Simulation summary

At the PBEsol, harmonic, at constant volume level, ThPtGe (P6$_3$mc, #186) shows a constant-volume heat capacity at 298 K (PBEsol, harmonic approximation) of 72.3 J/(mol K).
According to a learned potential, harmonic, at constant volume, on a structure that the potential relaxed and DFT didn't, IBrCl (P-1) has a harmonic phonon heat capacity at 298 K calculated with a machine-learned potential of 72.0 J/(mol K).